Calculated properties

DFT (r2SCAN) predicts that Ga3SiCN3 (Pm) (remark: signs depend on the cell's orientation) has a r23^el of -0.39 pm/V, a r42^el of -0.39 pm/V, a r62^el of 0.56 pm/V, a r11^el of -0.58 pm/V, a r53^el of 0.45 pm/V and a r21^el of 0.58 pm/V. r²SCAN and r²SCAN+rVV10 predicts that orthorhombic Ag3VSe2S2 (Cmm2) (remark: signs depend on the cell's orientation) has a r33^el of 1.51 pm/V, a r13^el of 0.53 pm/V, a r51^el of 0.53 pm/V, a r23^el of 0.09 pm/V and a r42^el of 0.09 pm/V. DFT (r2SCAN) gives triclinic Pb4Zr3TiO12 (P1) (remark: signs depend on the cell's orientation) a r22^el of 1.14 pm/V, a r61^el of 0.36 pm/V, a r33^el of -0.57 pm/V, a r12^el of 0.35 pm/V, a r11^el of 0.18 pm/V and a r32^el of 0.06 pm/V. DFT (r2SCAN) predicts that trigonal CaAlSiH (P3m1) (remark: signs depend on the cell's orientation) has a r33^el of -9.60 pm/V, a r51^el of -1.41 pm/V, a r22^el of -0.40 pm/V and a r13^el of -1.19 pm/V.